r²SCAN gives Li2 O3 Ru1 (space group C2/m, monoclinic) (remark: the magnetic order is undecided) a net magnetic moment of 2.00 μB/formula unit.
r²SCAN gives Ge1 Mg2 P4 Si1 (space group I-4, tetragonal) a magnetic moment of 0.00 μB/formula unit.